Calculated properties

β-indium monoselenide by r2SCAN+rVV10 and r2SCAN => αe 0.278, conduction-band polaron binding energy 7.2 meV, electron-polaron mass m_pol 0.12 m0, Fröhlich α (holes) 0.589, binding energy of the hole polaron 15 meV, average energy of the polar longitudinal-optic modes 26 meV
CdAlSbTe (space group R3m) by HSE => total magnetic moment per atom 0.00 μ_B/atom
SrCaO2 (space group P4/mmm) by r²SCAN => in-plane (ab) electron effective mass 0.55 m0, electron m* (∥ c) 0.57 m0
HgInAsSe (space group R3m), point defect v_As, in the growth environment that most promotes this defect by r2SCAN+rVV10 with HSE06 band edges (remark: further charges may be stable) => ΔEf(q = +3) with the Fermi energy at the VBM 1.70 eV, ΔEf(q = +1) with the Fermi energy at the VBM 1.79 eV
(C3AsN3BrF7)(C3AsN3F8)3 (space group P1), (1-10) slab by r2SCAN+rVV10 => surface energy σ 0.14 J/m^2
La2Pt4InPb3 (space group P-4m2) by PET-MAD-S 1.6 (machine-learned potential) => volume per atom 24.0 Å³/atom
K2LiBO3 (space group C2), negative charge carriers (e⁻) by r2SCAN+SOC => Seebeck coefficient α for a doping density of 1e+18/cm³ at 600 K -504 μV K⁻¹, Seebeck coefficient α for a doping density of 1e+19/cm³ at 600 K -309 μV K⁻¹, Seebeck coefficient α for a doping density of 1e+20/cm³ at 600 K -132 μV K⁻¹
iridium sesquisulfide (Ir2S3) (space group Pbcn), point defect F_S, 4c (0, 0.55, 0.25) by r2SCAN with HSE06 band edges (remark: further charges may be stable) => number of unpaired electrons per defect of charge +1 0.00, number of unpaired electrons per defect of charge 0 1, number of unpaired electrons per defect of charge -1 0.00
antifluorite lithium selenide (space group Fm-3m) by r2SCAN+rVV10 => heat of formation -1.42 eV atom⁻¹ [experiment: formation enthalpy = -425.9 kJ/mol, or -1.471 eV/atom (298.15 K, bomb calorimetry)]
amorphous SbSe (atomic ratio Sb:Se = 46:54) by r2SCAN+rVV10 (remark: a learned potential made the glass) => harmonic lattice specific heat CV at 500 K 0.250 kJ/(kg K), harmonic lattice specific heat CV at 600 K 0.251 kJ/(kg K)
NiS6F2 (space group C2/m) by r2SCAN+rVV10 and r2SCAN => αe 0.982, conduction-band polaron binding energy 25 meV, electron-polaron mass m_pol 1.5 m0, average energy of the polar longitudinal-optic modes 26 meV
strontium pyrotantalate (Sr2Ta2O7) (space group Cmcm), negative charge carriers (e⁻) by r2SCAN+SOC => Seebeck coefficient α for a doping density of 1e+18/cm³ at 300 K -501 μV K⁻¹, Seebeck coefficient α for a doping density of 1e+19/cm³ at 300 K -306 μV K⁻¹, Seebeck coefficient α for a doping density of 1e+20/cm³ at 300 K -129 μV K⁻¹, Seebeck coefficient α for a doping density of 1e+21/cm³ at 300 K -37 μV K⁻¹
LaNi4B (space group P6/mmm), (10-12) slab, nonmagnetic calculation by r2SCAN+rVV10 => surface energy σ 2.04 J/m^2
Ti2Rh2BiSb (space group Pm), 121Sb Mössbauer effect by r²SCAN => average Mössbauer isomer shift (IS) referenced to InSb 2.64 mm/s
Hf3InB (space group Pm-3m) by HSE => K0 132 GPa
Cs2Pb(NO3)2Cl2 (space group I4_1/amd) by r²SCAN => clamped-ion dielectric permittivity ε(∞) 3.00, ionic contribution to the dielectric constant 10.8, refraction index 1.73, optical birefringence 0.061, reflectance in the transparent region below the gap 0.072, electronic polarisability 25.6 Å³ per formula unit
V2Pd3 (space group I4/mmm) by r²SCAN => heat of formation -0.26 eV atom⁻¹
NH4CuWSe4 (space group P1) by r2SCAN+rVV10 => heat of formation -0.38 eV atom⁻¹
cubic gallium(III) arsenide, point defect Sn_As by r2SCAN with HSE06 band edges => number of unpaired electrons per defect of charge 0 1, number of unpaired electrons per defect of charge -1 0.00
matlockite-type strontium fluorobromide (space group P4/nmm) by r²SCAN => average Bader charge of Sr 1.67 e, average Bader charge of Br -0.80 e, average Bader charge of F -0.87 e
Sc2TeSe2 (space group Immm), point defect Se_i by r2SCAN+rVV10 with HSE06 band edges (remark: further charges may be stable) => acceptor ionization energy (0/-1) 1.16 eV, Ec − ε(0/-1) 0.18 eV, ε(-1/-2) − Ev 1.24 eV, Ec − ε(-1/-2) 0.09 eV
CaPt6CuB2 (space group P6/mmm) by r²SCAN => orbital-resolved DOS at EF for Ca 3d (eV⁻¹ per Ca atom) 0.15, orbital-resolved DOS at EF for Pt 5d (eV⁻¹ per Pt atom) 0.28, orbital-resolved DOS at EF for Cu 3d (eV⁻¹ per Cu atom) 0.096, orbital-resolved DOS at EF for B 2p (eV⁻¹ per B atom) 0.16
NbIrNiZn (space group I-4m2), point defect Co_Ni, site fraction 1/8 by HSE (remark: doubtful: the average over energy may be far from the value at the Fermi level itself, and can even change the other way) => near-Fermi-level density of states (DOS, window half-width ≈ 0.4 eV) 0.223 states/eV per atom
CaMg2CrN4 (space group Pmn2_1) by r2SCAN+SOC => intrinsic Seebeck coefficient along the a axis at 900 K -103 μV K⁻¹, thermoelectric power of the undoped crystal parallel to the b axis at 900 K 702 μV K⁻¹, Seebeck coefficient along c at zero doping and T = 900 K -547 μV K⁻¹
Pd(110) (Fm-3m) on an Ir3Si4(100) (Pnma) substrate by r2SCAN+rVV10 => work per unit area to separate the interface into two free surfaces 4.92 J/m^2, minimum interfacial distance 2.27 angstrom, Φ(Pd) − Φ(Ir3Si4) 0.34 eV
SrMg2Rh (space group Cmcm) by r²SCAN => reflectivity (450 nm) 57 %, reflectivity (550 nm) 60 %, reflectivity (633 nm) 62 %, reflectivity (650 nm) 62 %
OsSe6 (space group P-1) by r2SCAN+rVV10 => ρ_calc 7.12 g/cm3, formation energy with respect to competing phases 157 meV atom⁻¹, cohesive energy 3.51 eV atom⁻¹, DOS at EF 0.18 per eV per atom
SrMg11Ag (space group C2/m) by r²SCAN => average atomic basin volume of strontium from Bader analysis 22.7 Å^3, average atomic basin volume of magnesium from Bader analysis 17.3 Å^3, average atomic basin volume of silver from Bader analysis 63.8 Å^3
Cu2Au (space group Pnma) by r²SCAN => (ρλ)_max (worst transport axis) 10.9 ×10⁻¹⁶ Ω m²
CaNiGa4 (space group Cmcm) by r²SCAN => modulus of the nickel nuclear quadrupole coupling e²Qq/h 5.65 MHz, position of the highest-frequency peak in the nickel NQR spectrum 2.86 MHz
olivine-type Mg2SnS4 by r²SCAN => bulk modulus 54.4 GPa
BaCeN2 (space group P63/mmc) by HSE06, with r2SCAN's spin-orbit correction => calculated band gap energy Eg of the photodiode material 1.51 eV